When CsIrS2 (R-3m, rhombohedral) is calculated with SevenNet-l3i5 (machine-learned potential), the unit cell volume (hexagonal axes) is 277.7 Å³, the number of formula units Z is 3 and the volume per atom is 23.14 Å³. We ran DFT (r2SCAN) on CsVF6 (R-3) and found that its volume of the conventional unit cell (hexagonal axes, 24 atoms) is 407.5 Å³ and its volume per atom is 16.98 Å³. When LaYGa2O6 (I4_1, tetragonal) is calculated with DFT (r2SCAN), the unit cell volume is 2085 Å³ and the number of formula units Z is 16. We ran MACE-MPA-0 (machine-learned potential) on PtAl5 (P4/mmm, tetragonal) and found that its unit cell volume is 95.84 Å³, its number of atoms in the cell is 6 and its volume per atom is 15.97 Å³. When BaLu2Se4 (Pnma) is calculated with r2SCAN+rVV10, the unit cell volume (28 atoms) is 768.3 Å³ and the volume per atom is 27.44 Å³. When KInGe2O6 (C2/c, monoclinic) is calculated with DFT-PBEsol, the unit-cell volume is 537.1 Å³ and the number of formula units Z is 4. When D022 VNi3 (I4/mmm) is calculated with r2SCAN+rVV10, the unit-cell volume (Z = 2) is 86.08 Å³. We ran DFT (LDA) on CuZnHgBS4 (I-4, tetragonal) and found that its unit cell volume is 272.4 Å³ and its number of atoms in the cell is 16.